According to DFT-r2SCAN, CaGeF [R-3m] has an E above hull of 55 meV atom⁻¹, a cohesive energy of 4.63 eV per atom and a ρ_calc of 3.98 g/cc.

At the r²SCAN+rVV10 level, As3KMg4 [R-3m] shows an E above hull of 19 meV atom⁻¹, a cohesive energy of 2.96 eV per atom and a ρ_calc of 3.02 g/cc.

According to DFT-r2SCAN, Na2Mg3(SO4)3(OH)2·4H2O [Cmc21] has an E above hull of 9 meV atom⁻¹, a cohesive energy of 4.23 eV per atom and a ρ_calc of 2.34 g/cc.

According to r²SCAN+rVV10, Br8InPuSn2 [P2/m] has an E above hull of 73 meV atom⁻¹, a cohesive energy of 3.21 eV per atom, a ρ_calc of 4.79 g/cc and a formation energy with SOC of -1.100 eV per atom.

At the r²SCAN+U level, Sr6PuO8 [Fm-3m] shows an E above hull of 37 meV atom⁻¹ and a ρ_calc of 5.51 g/cc.

At the r²SCAN+rVV10 level, TlInZrBr6 [P-31c] shows an E above hull of 61 meV atom⁻¹, a cohesive energy of 3.45 eV per atom, a ρ_calc of 4.58 g/cc and a formation energy with SOC of -1.219 eV per atom.

At the r²SCAN+U level, B6InMnO18Sr6 [P-1] shows an E above hull of 0.0 meV atom⁻¹ and a ρ_calc of 4.51 g/cc.

At the r²SCAN+U level, LiLa2MoO6 [P21/c] shows an E above hull of 0.0 meV atom⁻¹ and a ρ_calc of 6.27 g/cc.

According to DFT-r2SCAN, Cu2GaInS4 [I-42m] has an E above hull of 3 meV atom⁻¹, a cohesive energy of 3.78 eV per atom and a ρ_calc of 4.60 g/cc.

According to r²SCAN+rVV10, Ba3Hf2S7 [I4/mmm] has an E above hull of 5 meV atom⁻¹, a cohesive energy of 5.68 eV per atom, a ρ_calc of 5.26 g/cc and a formation energy with SOC of -2.215 eV per atom.

According to DFT-r2SCAN, orthorhombic AgInS2 has an E above hull of 0.0 meV atom⁻¹, a cohesive energy of 3.37 eV per atom and a ρ_calc of 4.83 g/cc. Measurements on AgInS2 (chalcopyrite, I-42d) find a density of 5 g/cm³ (X-ray).

At the r²SCAN+rVV10 level, Br4HgTc [P-1] shows an E above hull of 25 meV atom⁻¹, a cohesive energy of 2.71 eV per atom, a ρ_calc of 5.72 g/cc and a formation energy with SOC of -0.486 eV per atom.

According to r²SCAN+rVV10, La2Li3NpSe6 [C2/m] has an E above hull of 32 meV atom⁻¹, a cohesive energy of 4.74 eV per atom, a ρ_calc of 5.55 g/cc and a formation energy with SOC of -1.857 eV per atom.

According to DFT-r2SCAN, AcAgOSe [P4/nmm] has an E above hull of 0.0 meV atom⁻¹, a cohesive energy of 5.16 eV per atom, a ρ_calc of 8.34 g/cc and a formation energy with SOC of -2.213 eV per atom.

At the r²SCAN+rVV10 level, C18H14O2S2 [P-1] shows an E above hull of 237 meV atom⁻¹, a cohesive energy of 5.12 eV per atom and a ρ_calc of 1.49 g/cc.

According to r²SCAN+rVV10, FIO2 [P212121] has an E above hull of 0.0 meV atom⁻¹, a cohesive energy of 2.76 eV per atom, a ρ_calc of 5.21 g/cc and a formation energy with SOC of -0.730 eV per atom.

According to r²SCAN+rVV10, CaO6Te2Zn [C2/c] has an E above hull of 77 meV atom⁻¹, a cohesive energy of 4.31 eV per atom, a ρ_calc of 4.50 g/cc and a formation energy with SOC of -1.701 eV per atom.

According to DFT-r2SCAN, LaHfNbO6 [P-31c] has an E above hull of 69 meV atom⁻¹, a cohesive energy of 7.23 eV per atom, a ρ_calc of 6.53 g/cc and a formation energy with SOC of -3.480 eV per atom.

According to DFT-r2SCAN, Ca2HfO6Ti [P21/c] has an E above hull of 12 meV atom⁻¹, a cohesive energy of 6.76 eV per atom, a ρ_calc of 5.61 g/cc and a formation energy with SOC of -3.538 eV per atom.

According to DFT-r2SCAN, HfRh2Sb2Ti [Pm] has an E above hull of 7 meV atom⁻¹, a cohesive energy of 5.49 eV per atom, a ρ_calc of 9.47 g/cc and a formation energy with SOC of -0.988 eV per atom.

At the DFT-r2SCAN level, AuS6Y3 [P-1] shows an E above hull of 66 meV atom⁻¹, a cohesive energy of 5.12 eV per atom, a ρ_calc of 4.72 g/cc and a formation energy with SOC of -1.771 eV per atom.

According to r²SCAN+rVV10, Ag3GdTe3 [R-3] has an E above hull of 1 meV atom⁻¹, a cohesive energy of 3.68 eV per atom, a ρ_calc of 7.52 g/cc and a formation energy with SOC of -0.632 eV per atom.

At the DFT-r2SCAN level, EuO12P4Rb [P21/c] shows an E above hull of 0.0 meV atom⁻¹, a cohesive energy of 5.37 eV per atom and a ρ_calc of 3.71 g/cc.

According to r²SCAN+rVV10, F2ISnTl [P21/m] has an E above hull of 38 meV atom⁻¹, a cohesive energy of 3.53 eV per atom, a ρ_calc of 6.15 g/cc and a formation energy with SOC of -1.677 eV per atom.

At the r²SCAN+U level, Ac2CuO4 [I4/mmm] shows an E above hull of 0.0 meV atom⁻¹, a ρ_calc of 9.44 g/cc and a formation energy with SOC of -2.898 eV per atom.

According to r²SCAN+U+rVV10, Cl6InRbV [P-31c] has an E above hull of 13 meV atom⁻¹ and a ρ_calc of 2.92 g/cc.

According to DFT-r2SCAN, CsRb(ClO3)2 [C2/c] has an E above hull of 115 meV atom⁻¹, a cohesive energy of 2.90 eV per atom and a ρ_calc of 3.02 g/cc.

According to DFT-r2SCAN, GeO3Sn [R-3] has an E above hull of 62 meV atom⁻¹, a cohesive energy of 4.74 eV per atom, a ρ_calc of 4.76 g/cc and a formation energy with SOC of -1.598 eV per atom.

At the r²SCAN+rVV10 level, C18H8N2 [P21/c] shows an E above hull of 477 meV atom⁻¹, a cohesive energy of 5.62 eV per atom and a ρ_calc of 1.35 g/cc.

At the DFT-r2SCAN level, MgPtSc2O6 [R-3] shows an E above hull of 105 meV atom⁻¹, a cohesive energy of 5.89 eV per atom, a ρ_calc of 5.91 g/cc and a formation energy with SOC of -2.647 eV per atom.

At the DFT-r2SCAN level, LiNbO3 [C2/m] shows an E above hull of 60 meV atom⁻¹, a cohesive energy of 6.04 eV per atom and a ρ_calc of 4.07 g/cc. As measured, LiNbO3 (point group 3m, R3c) has a density of 4.7 g/cm³ (single crystal).

According to DFT-r2SCAN, Cu2InO4Sc [P-3m1] has an E above hull of 19 meV atom⁻¹, a cohesive energy of 5.15 eV per atom and a ρ_calc of 5.52 g/cc.